- PdFe5 in No. 65: DFT-r2SCAN unit-cell volume 150.2 Å³, number of atoms in the cell 12
- ordered Mg0.5Cd0.5S in No. 122: MACE-MPA-0 (machine-learned potential) unit-cell volume (16 atoms) 393.7 Å³
- SnZnN2 in No. 156: DFT-PBEsol unit-cell volume 54.10 Å³, number of formula units Z 1, volume per atom 13.53 Å³
- BaLaFe2O5 in P4/mmm: DFT-r2SCAN unit-cell volume (Z = 1) 120.7 Å³, volume per atom 13.41 Å³
- Bi3Ba4KO in No. 140: r²SCAN+D3(BJ)-ATM unit-cell volume (36 atoms) 1356 Å³, volume per atom 37.68 Å³
- ordered MnCo2Al1.5In1.5 in No. 139: r²SCAN+rVV10 unit-cell volume (24 atoms) 339.1 Å³
- RhPtSi in No. 216: HSEsol unit-cell volume (12 atoms) 172.1 Å³
- Co6NbTa6 in No. 166: DFT-r2SCAN unit-cell volume (hexagonal axes) 552.6 Å³, number of formula units Z 3
- InGa4P5 in Cm: DFT-r2SCAN unit-cell volume 424.6 Å³, number of atoms in the cell 20, volume per atom 21.23 Å³
- Ni3Mn in No. 139: DFT-r2SCAN unit-cell volume (Z = 2) 89.84 Å³, volume per atom 11.23 Å³
- NiCo4PdCu2 in No. 123: DFT-PBEsol unit-cell volume (8 atoms) 89.93 Å³, volume per atom 11.24 Å³
- ordered GeS0.25Se0.5Te0.25 in No. 65: DFT (LDA) unit-cell volume (16 atoms) 351.1 Å³, volume per atom 21.94 Å³
- V2Ta2C3N in No. 42: MACE-MPA-0 (machine-learned potential) unit-cell volume 331.4 Å³, number of atoms in the cell 32
- zinc blende MgSe in No. 216: r²SCAN+rVV10 unit-cell volume (Z = 4) 208.4 Å³, volume per atom 26.05 Å³
- Sr4PbSe5 in I4/m: SevenNet-l3i5 (machine-learned potential) unit-cell volume 622.0 Å³, number of atoms in the cell 20
- AgZnPO4 in P21: DFT-r2SCAN unit-cell volume (28 atoms) 370.4 Å³, volume per atom 13.23 Å³